Calculated properties

## NiFrCl3 in P63/mmc
r2SCAN+U+rVV10 shifted to the HSE06 gap results
photon energy hν at the 1 per micron onset of direct absorption: 4.62 eV
calculated absorption onset relative to the band gap: 0.14 eV
photon energy hν at the 10 per micron onset of direct absorption: 5.04 eV
direct-transition absorption coefficient α(589 nm): 0.00 per μm
limiting efficiency of a 0.5-micrometre-thick solar cell based on the direct absorption spectrum: 0.0 %

## Al2Se3O9 in P63/m
r2SCAN shifted to the HSE06 gap results
photon energy hν at the 1 per micron onset of direct absorption: 6.41 eV
calculated absorption onset relative to the band gap: 0.04 eV
photon energy hν at the 10 per micron onset of direct absorption: 6.48 eV
direct-transition absorption coefficient α(589 nm): 0.00 per μm
limiting efficiency of a 0.5-micrometre-thick solar cell based on the direct absorption spectrum: 0.0 %

## FeNiCsF6 in Imma
r2SCAN+U shifted to the HSE06 gap results
photon energy hν at the 1 per micron onset of direct absorption: 3.76 eV
calculated absorption onset relative to the band gap: 0.35 eV
photon energy hν at the 10 per micron onset of direct absorption: 5.86 eV
direct-transition absorption coefficient α(589 nm): 0.00 per μm
limiting efficiency of a 0.5-micrometre-thick solar cell based on the direct absorption spectrum: 0.5 %

## SrPbSiO4 in P212121
r2SCAN shifted to the HSE06 gap with spin–orbit coupling results
photon energy hν at the 1 per micron onset of direct absorption: 4.58 eV
calculated absorption onset relative to the band gap: 0.02 eV
photon energy hν at the 10 per micron onset of direct absorption: 4.68 eV
direct-transition absorption coefficient α(589 nm): 0.00 per μm
limiting efficiency of a 0.5-micrometre-thick solar cell based on the direct absorption spectrum: 0.0 %